Simulation summary

- MnFeTi3O8 [Cm]: SOGGA (remark: not the ground state; doubtful: it includes the strain energy of another functional's geometry) Fe₂Ti₃O₈–Mn₂Ti₃O₈ mixing energy (C2/m endmembers as reference) 18.17 meV per atom